{"compound": "Ag2GeS3", "space_group": "Cmc21", "method": "PBE", "cell volume [Å³]": 551.8, "number of atoms in the cell": 24}